Calculated properties

MgNbO$_{3}$F (C2/m, no. 12) was studied in DFT (r2SCAN), where its shear modulus equals 43.0 GPa, its Young's modulus equals 115 GPa, its Poisson ratio equals 0.34, its density equals 3.87 g/cm³, its hydrostatic bulk modulus equals 119 GPa and its universal anisotropy index equals 1.4.
K$_{3}$AlO$_{3}$ (C2/m, no. 12) was studied in DFT (r2SCAN), where its shear modulus equals 17.4 GPa, its Young's modulus equals 46.4 GPa, its Poisson ratio equals 0.33, its density equals 2.66 g/cm³, its hydrostatic bulk modulus equals 44.5 GPa and its universal anisotropy index equals 2.9.
Within DFT (r2SCAN), Rh$_{6}$Ga$_{2}$B (Fm-3m, no. 225) is found to have a shear modulus of 87.9 GPa, a Young's modulus of 234 GPa, a Poisson ratio of 0.33, a density of 10.6 g/cm³, a hydrostatic bulk modulus of 231 GPa and a universal anisotropy index of 0.22.
Bi$_{8}$Te$_{3}$ (R-3m, no. 166) was studied in r2SCAN+rVV10, where its shear modulus equals 19.6 GPa, its Young's modulus equals 49.5 GPa, its Poisson ratio equals 0.27, its density equals 8.85 g/cm³, its hydrostatic bulk modulus equals 33.1 GPa and its universal anisotropy index equals 2.4.
Within DFT (r2SCAN), Zr$_{25}$Pd$_{3}$Ge$_{12}$ (I4/mcm, no. 140) is found to have a shear modulus of 55 GPa and a Young's modulus of 144 GPa.
Sc$_{7}$HfW$_{11}$SbO$_{48}$ (P1, no. 1) was studied in DFT (r2SCAN), where its shear modulus equals 25 GPa and its Young's modulus equals 60 GPa.
Within DFT (r2SCAN), TiTaNi$_{6}$ (P-6m2, no. 187) is found to have a shear modulus of 98 GPa and a Young's modulus of 258 GPa.
Within DFT (r2SCAN), Ho4NaS5 (Immm) is found to have a shear modulus of 53 GPa and a Young's modulus of 132 GPa.
Within DFT (r2SCAN), Ba$_{8}$ZnIn$_{2}$ (C2/m, no. 12) is found to have a shear modulus of 9.2 GPa, a Young's modulus of 22.6 GPa, a Poisson ratio of 0.23, a density of 4.57 g/cm³, a hydrostatic bulk modulus of 13.6 GPa and a universal anisotropy index of 0.48.
Ba$_{2}$SrSnS$_{4}$ (Imma, no. 74) was studied in r2SCAN+rVV10, where its shear modulus equals 27.8 GPa, its Young's modulus equals 70.7 GPa, its Poisson ratio equals 0.27, its density equals 4.33 g/cm³, its hydrostatic bulk modulus equals 51.6 GPa and its universal anisotropy index equals 1.3.
Within DFT (r2SCAN), CoCu$_{2}$ (Cmcm, no. 63) is found to have a shear modulus of 57.8 GPa, a Young's modulus of 155 GPa, a Poisson ratio of 0.34, a density of 9.12 g/cm³, a hydrostatic bulk modulus of 166 GPa and a universal anisotropy index of 0.61.
NiPt$_{2}$Si$_{2}$ (P-1, no. 2) was studied in DFT (r2SCAN), where its shear modulus equals 44.7 GPa, its Young's modulus equals 125 GPa, its Poisson ratio equals 0.40, its density equals 11.9 g/cm³, its hydrostatic bulk modulus equals 192 GPa and its universal anisotropy index equals 2.9.